Simulation summary

Q: What does r2SCAN+U give for K2MgPuCl6 (P21/c)?
A: The zz component of the K electric-field-gradient tensor in its principal axis system is -0.78 ×10²¹ V/m², the EFG asymmetry parameter η at the K site is 0.36, the K quadrupolar coupling constant C_Q (absolute value) is 1.14 MHz, the highest nuclear quadrupole resonance frequency of potassium is 0.581 MHz, the zz component of the Mg electric-field-gradient tensor in its principal axis system is 0.23 ×10²¹ V/m² and the EFG asymmetry parameter η at the Mg site is 0.09.

Q: What does r2SCAN give for SrMgZn17 (R3m)?
A: The zz component of the Sr electric-field-gradient tensor in its principal axis system is 0.79 ×10²¹ V/m², the EFG asymmetry parameter η at the Sr site is 0.00, the Sr quadrupolar coupling constant C_Q (absolute value) is 5.83 MHz, the highest nuclear quadrupole resonance frequency of strontium is 0.971 MHz, the zz component of the Mg electric-field-gradient tensor in its principal axis system is 0.18 ×10²¹ V/m² and the EFG asymmetry parameter η at the Mg site is 0.00.

Q: What does r2SCAN+rVV10 give for RbAuTe (Pmma)?
A: The zz component of the Rb electric-field-gradient tensor in its principal axis system is 2.66 ×10²¹ V/m², the EFG asymmetry parameter η at the Rb site is 0.64, the Rb quadrupolar coupling constant C_Q (absolute value) is 8.59 MHz, the highest nuclear quadrupole resonance frequency of rubidium is 4.58 MHz, the zz component of the Te electric-field-gradient tensor in its principal axis system is -37.0 ×10²¹ V/m² and the EFG asymmetry parameter η at the Te site is 0.60.

Q: What does r2SCAN give for LaIrIn2 (Cmcm)?
A: The zz component of the La electric-field-gradient tensor in its principal axis system is 11.8 ×10²¹ V/m², the La quadrupolar coupling constant C_Q (absolute value) is 58.9 MHz, the highest nuclear quadrupole resonance frequency of lanthanum is 12.4 MHz, the zz component of the In electric-field-gradient tensor in its principal axis system is 8.45 ×10²¹ V/m² and the EFG asymmetry parameter η at the In site is 0.16.

Task: estimate the r2SCAN result for YAgGa3 (I-4m2).
Answer: zz component of the Y electric-field-gradient tensor in its principal axis system 3.32 ×10²¹ V/m², EFG asymmetry parameter η at the Y site 0.00, zz component of the Ag electric-field-gradient tensor in its principal axis system -5.68 ×10²¹ V/m² and EFG asymmetry parameter η at the Ag site 0.00

Task: estimate the r2SCAN+rVV10 result for Pd2Br6Cl (C2/c).
Answer: zz component of the Cl electric-field-gradient tensor in its principal axis system 34.5 ×10²¹ V/m², EFG asymmetry parameter η at the Cl site 0.02, Cl quadrupolar coupling constant C_Q (absolute value) 68.1 MHz and highest nuclear quadrupole resonance frequency of chlorine 34.0 MHz

Task: estimate the r2SCAN result for V3Co2Rh3 (Pmmm).
Answer: zz component of the Co electric-field-gradient tensor in its principal axis system 1.70 ×10²¹ V/m², EFG asymmetry parameter η at the Co site 0.17, Co quadrupolar coupling constant C_Q (absolute value) 17.3 MHz and highest nuclear quadrupole resonance frequency of cobalt 3.70 MHz

Q: What does r2SCAN give for Zr2Ni5Rh (Pbam)?
A: The zz component of the Zr electric-field-gradient tensor in its principal axis system is 0.29 ×10²¹ V/m², the EFG asymmetry parameter η at the Zr site is 0.37, the Zr quadrupolar coupling constant C_Q (absolute value) is 1.22 MHz, the highest nuclear quadrupole resonance frequency of zirconium is 0.358 MHz, the zz component of the Rh electric-field-gradient tensor in its principal axis system is -9.26 ×10²¹ V/m² and the EFG asymmetry parameter η at the Rh site is 0.09.

Q: What does r2SCAN+U give for perovskite lanthanum titanium trioxide (Pnma)?
A: The zz component of the La electric-field-gradient tensor in its principal axis system is -10.6 ×10²¹ V/m², the EFG asymmetry parameter η at the La site is 0.64, the La quadrupolar coupling constant C_Q (absolute value) is 52.7 MHz, the highest nuclear quadrupole resonance frequency of lanthanum is 10.8 MHz, the zz component of the Ti electric-field-gradient tensor in its principal axis system is 5.76 ×10²¹ V/m² and the EFG asymmetry parameter η at the Ti site is 0.92.

Q: What does r2SCAN give for LaEuGa3O7 (Cmm2)?
A: The zz component of the La electric-field-gradient tensor in its principal axis system is -20.2 ×10²¹ V/m², the EFG asymmetry parameter η at the La site is 0.03, the La quadrupolar coupling constant C_Q (absolute value) is 100 MHz, the highest nuclear quadrupole resonance frequency of lanthanum is 21.5 MHz, the zz component of the Eu electric-field-gradient tensor in its principal axis system is -17.8 ×10²¹ V/m² and the EFG asymmetry parameter η at the Eu site is 0.24.

Q: What does r2SCAN give for Ca2PdZn7 (P-4m2)?
A: The zz component of the Ca electric-field-gradient tensor in its principal axis system is 0.51 ×10²¹ V/m², the EFG asymmetry parameter η at the Ca site is 0.48, the Ca quadrupolar coupling constant C_Q (absolute value) is 0.507 MHz, the highest nuclear quadrupole resonance frequency of calcium is 0.106 MHz, the zz component of the Pd electric-field-gradient tensor in its principal axis system is 1.00 ×10²¹ V/m² and the EFG asymmetry parameter η at the Pd site is 0.00.

Task: estimate the r2SCAN result for Mg2HfZr2 (I4/mmm).
Answer: zz component of the Mg electric-field-gradient tensor in its principal axis system -0.25 ×10²¹ V/m², EFG asymmetry parameter η at the Mg site 0.00, Mg quadrupolar coupling constant C_Q (absolute value) 1.18 MHz, highest nuclear quadrupole resonance frequency of magnesium 0.355 MHz, zz component of the Zr electric-field-gradient tensor in its principal axis system 1.55 ×10²¹ V/m² and EFG asymmetry parameter η at the Zr site 0.00